formula, symmetry, case, functional, remark, result
Ta₅VC₆, C2/m, -, DFT (r2SCAN), -, n(Ta 5d) per atom summed over filled states 3.7; n(V 3d) per atom summed over filled states 3.7; EF-referenced center of mass of the occupied V 3d partial DOS -2.98 eV; n(C 2p) per atom summed over filled states 3.4; EF-referenced center of mass of the occupied C 2p partial DOS -4.81 eV
α-Zn₂V₂O₇, -, "Pm at the Zn position, in the growth that favours it most", r2SCAN with HSE06 band edges, further charges may be stable, formation energy at the VBM for charge state +1 -1.38 eV; formation energy at the VBM for charge state 0 1.61 eV